{"formula": "Pb5Ir3O14", "sg": "R-3m, no. 166", "case": "(0001)-oriented surface", "xc": "DFT (r2SCAN)", "γ_surf [J m⁻²]": 0.84}
{"formula": "Ag2In3", "sg": "C2/m, no. 12", "case": "(100)-oriented surface, 13.5 Å slab", "xc": "rev-vdW-DF2", "remark": "doubtful: it includes the strain energy of another functional's geometry", "γ_surf [J m⁻²]": 0.56}
{"formula": "BaMo3Se3", "sg": "P63/m", "case": "(12-30) surface", "xc": "DFT (r2SCAN)", "remark": "perhaps lowered by a distortion", "γ_surf [J m⁻²]": 0.46}
{"formula": "CaCu5-type SrCu5", "case": "(21-30)-oriented surface", "xc": "DFT (r2SCAN)", "γ_surf [J m⁻²]": 1.13}
{"formula": "Fe4Ni5", "sg": "I4/mmm, no. 139", "case": "(301)-oriented surface", "xc": "DFT (r2SCAN)", "γ_surf [J m⁻²]": 2.18}
{"formula": "Y6S5", "sg": "C2/m, no. 12", "case": "(001)-oriented surface, half a layer of S termination above 3 Y", "xc": "DFT (r2SCAN)", "γ_surf [J m⁻²]": 1.19}
{"formula": "InSbTe2", "sg": "R-3m, no. 166", "case": "(10-14)-oriented surface", "xc": "r2SCAN+rVV10", "γ_surf [J m⁻²]": 0.35}
{"formula": "Y6Co2Zn", "sg": "Immm, no. 71", "case": "(101)-oriented surface, half a layer of Zn termination above YCo", "xc": "DFT (r2SCAN)", "γ_surf [J m⁻²]": 1.15}
{"formula": "SrGeO3", "sg": "Pm-3m, no. 221", "case": "(100)-oriented surface", "xc": "DFT (r2SCAN)", "remark": "may be polar", "γ_surf [J m⁻²]": 1.28}
{"formula": "WMn2B2C", "sg": "Cmmm, no. 65", "case": "(010)-oriented surface", "xc": "DFT (r2SCAN)", "γ_surf [J m⁻²]": 1.94}
{"formula": "Au8InSn2", "sg": "C2/m, no. 12", "case": "(100)-oriented surface, 22.1 Å slab", "xc": "DFT (LDA)", "remark": "doubtful: it includes the strain energy of another functional's geometry", "γ_surf [J m⁻²]": 0.98}
{"formula": "Ni5GeO4(BO3)2", "sg": "Pnma, no. 62", "case": "(010)-oriented surface", "xc": "r2SCAN+U", "γ_surf [J m⁻²]": 1.33}
{"formula": "BaCuAs", "sg": "P6_3/mmc, no. 194", "case": "(10-12)-oriented surface, CuAs termination above 2 Ba", "xc": "r2SCAN+rVV10", "γ_surf [J m⁻²]": 0.80}
{"formula": "Rb2NaP", "sg": "P6_3/mmc, no. 194", "case": "(10-10)-oriented surface, 13.7 Å slab", "xc": "DFT-PBEsol", "γ_surf [J m⁻²]": 0.42}
{"formula": "Zn2RhO4", "sg": "Imma, no. 74", "case": "(110)-oriented surface", "xc": "DFT (r2SCAN)", "γ_surf [J m⁻²]": 1.32}
{"formula": "ScTiFe4", "sg": "F-43m, no. 216", "case": "(111)-oriented surface", "xc": "DFT (r2SCAN)", "γ_surf [J m⁻²]": 2.33}
{"formula": "Al2Se3", "sg": "P6_1, no. 169", "case": "(10-10)-oriented surface", "xc": "DFT (r2SCAN)", "γ_surf [J m⁻²]": 0.43}
{"formula": "Ca2ZnWO6", "sg": "P21/c", "case": "(10-2) surface", "xc": "DFT (r2SCAN)", "γ_surf [J m⁻²]": 1.17}
{"formula": "BaFe2As2", "sg": "I4/mmm, no. 139", "case": "(101)-oriented surface, As termination above Fe", "xc": "DFT (r2SCAN)", "γ_surf [J m⁻²]": 0.91}
{"formula": "tau-MnAl", "sg": "P4/mmm, no. 123", "case": "(100)-oriented surface, half a layer of Mn termination above Al", "xc": "DFT (r2SCAN)", "γ_surf [J m⁻²]": 1.91}
{"formula": "hexagonal Mn5Si3", "sg": "P63/mcm", "case": "(10-12) surface", "xc": "DFT (r2SCAN)", "γ_surf [J m⁻²]": 1.73}
{"formula": "GeAs4Te7", "sg": "P-3m1", "case": "(0001) surface", "xc": "r2SCAN+D4", "γ_surf [J m⁻²]": 0.14}
{"formula": "Ti3TaN4", "sg": "Pm-3m, no. 221", "case": "(100)-oriented surface", "xc": "DFT (r2SCAN)", "γ_surf [J m⁻²]": 1.52}
{"formula": "NiSbAs", "sg": "Pmn2_1, no. 31", "case": "(100)-oriented surface, 9.3 Å slab", "xc": "DFT (LDA)", "γ_surf [J m⁻²]": 1.24}
{"formula": "AlAsO4", "sg": "I-4", "case": "(100) surface, ending in O over O and AlAs", "xc": "DFT (r2SCAN)", "γ_surf [J m⁻²]": 1.01}
{"formula": "Li4Cu3Ni3Te2O16", "sg": "Cm", "case": "(110) surface", "xc": "DFT (r2SCAN)", "γ_surf [J m⁻²]": 0.78}
{"formula": "SrCo2Ga2", "sg": "P4/nmm, no. 129", "case": "(100)-oriented surface, 4.2 Å slab", "xc": "PBEsol+SOC", "γ_surf [J m⁻²]": 0.93}
{"formula": "Li3LaAs2", "sg": "P-3m1, no. 164", "case": "(01-12)-oriented surface", "xc": "DFT (r2SCAN)", "γ_surf [J m⁻²]": 0.71}
{"formula": "Cd5S3Te2", "sg": "R3m", "case": "(11-20) surface, 8.6 Å film", "xc": "optPBE-vdW", "remark": "doubtful: it includes the strain energy of another functional's geometry", "γ_surf [J m⁻²]": 0.32}
{"formula": "MgPb6S7", "sg": "C2/m", "case": "(001) surface, 9.1 Å film", "xc": "DFT (r2SCAN)", "γ_surf [J m⁻²]": 0.24}
{"formula": "LuB2C2", "sg": "P4/mbm", "case": "(111) surface", "xc": "DFT (r2SCAN)", "γ_surf [J m⁻²]": 1.77}
{"formula": "double perovskite Ca2MgWO6", "case": "(010)-oriented surface, 8.3 Å slab", "xc": "DFT-PBEsol", "γ_surf [J m⁻²]": 1.43}